DFT results

We ran r²SCAN on cubic Cs4SrCd3F12 (space group Im-3m) and found that its unit cell volume is 751.6 Å³ and its number of formula units Z is 2. We ran PET-MAD-S 1.6 (machine-learned potential) on tetragonal Mo2N (space group I4_1/amd) and found that its unit cell volume (12 atoms) is 143.4 Å³. When Li5Mn6O12 (space group P1) is calculated with r²SCAN, the unit cell volume is 218.0 Å³ and the number of formula units Z is 1. We ran PBEsol on rhombohedral CaPtAl4Ge2 (space group R-3m) and found that its unit cell volume (hexagonal axes, Z = 3) is 470.7 Å³.